Calculated properties

2H-NbS2 [P63/mmc], +2% uniaxial strain along [11-20]
functional: PBEsol+DMFT
Sommerfeld constant: 8.016 mJ/(mol K²)
experiment: unstrained NbS2 (2H, P63/mmc): Sommerfeld coefficient = 18 mJ/(mol K²) (approximate value)